DFT results

compound  space group  case  method  result
Th$_{2}$FeB$_{10}$  Pbam, #55  Fe-57 Moessbauer spectrometry  r²SCAN  Fe isomer shift δ (vs. α-Fe) -0.04 mm/s; quadrupole splitting ΔE$_{Q}$ of Fe 0.47 mm/s; electric field gradient (EFG) V$_{zz}$ at iron nuclei 2.67 ×10²¹ V/m²; Fe quadrupolar asymmetry parameter η$_{Q}$ 0.53
TiFe  Pm$\bar{3}$m, #221  Fe-57 Moessbauer spectrometry  r²SCAN  Fe isomer shift δ (vs. α-Fe) -0.28 mm/s; quadrupole splitting ΔE$_{Q}$ of Fe 0.00 mm/s
Li$_{2}$MgFeF$_{6}$  P1, #1  Fe-57 Moessbauer spectrometry  r²SCAN  Fe isomer shift δ (vs. α-Fe) 1.27 mm/s; quadrupole splitting ΔE$_{Q}$ of Fe 3.06 mm/s; electric field gradient (EFG) V$_{zz}$ at iron nuclei 18.4 ×10²¹ V/m²; Fe quadrupolar asymmetry parameter η$_{Q}$ 0.01; spin magnetization integrated over the Fe atomic sphere 3.42 μ_B